Simulation summary

Within PBEsol with the coupling to phonons, ThAs (thorium monoarsenide) (Fm-3m, #225) is found to have a Sommerfeld coefficient of 4.76 mJ/(mol K²).
Within PBEsol with the coupling to phonons, La₃Li₅ (P4/mmm, #123) is found to have a Sommerfeld coefficient of 27.16 mJ/(mol K²).